Crystal & Symmetry & Method & Result \\
\hline
CaPd3O4 & Pm-3n & r2SCAN & conventional cell volume (Z = 2) 191.2 Å³ \\
Li2Ni5MnO8 & P4_122 & r2SCAN+U & conventional cell volume 569.6 Å³; number of formula units Z 4 \\
RhIrB & P2_1/m & r2SCAN & conventional cell volume (6 atoms) 70.80 Å³ \\
NiAgIn2 & P2/m & PBEsol & conventional cell volume (Z = 3) 231.1 Å³ \\
TaAgPd & Ama2 & HISS & conventional cell volume (12 atoms) 194.0 Å³ \\
TaAu2 & P6_3/mmc & HISS+SOC & conventional cell volume 103.7 Å³; number of atoms in the cell 6 \\
V2IrC & R-3m & PBEsol & conventional cell volume (hexagonal axes) 134.7 Å³; number of formula units Z 3 \\
Ag2BiGeO5 & P-1 & r2SCAN+rVV10 & conventional cell volume 261.9 Å³; number of formula units Z 2; volume per atom 14.55 Å³ \\
D022 NbAl3 & I4/mmm & WC & conventional cell volume 125.7 Å³; number of formula units Z 2 \\
K2Be(CN2)2 & I-4 & r2SCAN & conventional cell volume (18 atoms) 293.0 Å³; volume per atom 16.28 Å³ \\
Sn3S2Se4 & Cm & PBE+D3(BJ) & conventional cell volume 440.6 Å³; number of formula units Z 2 \\
Ca6Ag5Ga & Cmmm & r2SCAN & conventional cell volume (Z = 2) 598.6 Å³ \\